Computed values

Pnma SrGd2O4(001) on Pnma Ca2GeO4(100) | r2SCAN+rVV10 | interfacial work of separation: 0.98 J/m² | smallest cross-interface atomic separation: 2.32 Å | interface dipole (ID): 1.29 eV
bismuth cobalt titanium oxide Bi2CoTiO6 (space group P2_1/c) | r2SCAN+U | Ti 3d electron count per atom (filled states): 1.9 | DOS-weighted average of E − E_VBM over occupied Ti 3d states: -3.77 eV | O 2p electron count per atom (filled states): 5.0 | DOS-weighted average of E − E_VBM over occupied O 2p states: -3.10 eV
Pt2Si (101)/GeF2 (101) | r2SCAN+rVV10 (remark: this method failed a lab check: work of separation) | interfacial work of separation: 0.808 J/m²
ordered Rb0.5Li0.5MnI4 (space group P-3) | r2SCAN+U+rVV10 | on-site magnetic moment m_Mn: 4.36 μB
yttrium copper telluride Y2CuTe (space group R3m), on the lattice of Y2PdTe | r2SCAN | nearest-neighbor distance averaged over all atoms: 2.941 Å | average Cu-site bond length (6 nearest neighbors): 2.866 Å
C10H6F3LiN6 (space group P-1) | r2SCAN+rVV10 shifted to the HSE06 gap | refractive index in the long-wavelength limit: 1.64 | ε∞: 2.68 | index of refraction n for 589 nm light: 1.67 | long-wavelength birefringence: 0.233 | birefringence Δn at 589 nm: 0.259 | Abbe coefficient: 26
yttrium magnesium zirconium oxide Y2MgZrO6 (space group P2_1/c), at 300 K | r2SCAN | lattice thermal conductivity κL in the a direction: 3.4 W m⁻¹ K⁻¹ | κL along b: 3.4 W m⁻¹ K⁻¹ | lattice part of the thermal conductivity along c: 3.1 W m⁻¹ K⁻¹
monolayer WS2 on TaC(100) | r2SCAN+rVV10 | unrelaxed work of separation W_sep: 0.683 J/m² | interlayer distance: 2.99 Å | work function Φ of the contact: 3.64 eV | vacuum level (VL) shift due to the added sheet: 0.433 eV